Within GGA-PBEsol, tetragonal Ge2NbV2W [P4mm] is found to have a conventional cell volume of 87.74 Å³ and a number of atoms in the cell of 6. trigonal AlPSi [P3m1] was studied in HSE06 hybrid DFT, where its unit cell volume equals 122.9 Å³ and its number of formula units Z equals 2. trigonal Hf2Se4TaTe2 [P3m1] was studied in r2SCAN+D3(BJ), where its cell volume equals 232.6 Å³ and its number of atoms in the cell equals 9. tetragonal PbTa8 [I4/mmm] was studied in SevenNet-0 (machine-learned potential), where its volume of the unit cell equals 337.1 Å³ and its number of atoms in the cell equals 18. trigonal manganese(IV) oxide [P-31m] was studied in r2SCAN meta-GGA, where its volume of the unit cell (Z = 3) equals 80.55 Å³ and its volume per atom equals 8.950 Å³. rhombohedral AgAl9Pd5 [R3] was studied in PET-MAD-S 1.6 (machine-learned potential), where its unit cell volume (hexagonal axes) equals 728.1 Å³ and its number of atoms in the cell equals 45. tetragonal AsCuGa2S2 [I-4m2] was studied in N12, where its cell volume V equals 236.1 Å³ and its number of atoms in the cell equals 12. monoclinic Bi2O5 [C2/c] was studied in GGA-PBEsol, where its unit cell volume equals 381.3 Å³ and its number of formula units Z equals 4. cubic Fe13Si3 [Pm-3m] was studied in r2SCAN meta-GGA, where its conventional cell volume equals 181.4 Å³ and its number of formula units Z equals 1. rhombohedral Mn2O6SnTi [R3] was studied in rigid-ion Morse (force field), where its volume of the unit cell (hexagonal axes) equals 338.5 Å³ and its number of formula units Z equals 3. trigonal N2TaW [P31m] was studied in HISS, where its unit cell volume equals 130.6 Å³ and its number of formula units Z equals 3. CoNiCu3 [Cm] was studied in PET-OMat-S (machine-learned potential), where its cell volume V (Z = 2) equals 113.4 Å³. Within SevenNet-l3i5 (machine-learned potential), tetragonal CaF4K2 [I4/mmm] is found to have a volume of the unit cell (Z = 2) of 270.4 Å³ and a volume per atom of 19.31 Å³. fresnoite-type O8Rb2V3 was studied in r2SCAN+U, where its unit cell volume (Z = 2) equals 444.3 Å³. Ca6Pt2N [P21/c] was studied in r2SCAN meta-GGA, where its unit cell volume (18 atoms) equals 462.8 Å³. Within GFN1-xTB (tight binding), rock-salt silver monoiodide is found to have a conventional cell volume (Z = 4) of 231.4 Å³ and a volume per atom of 28.92 Å³.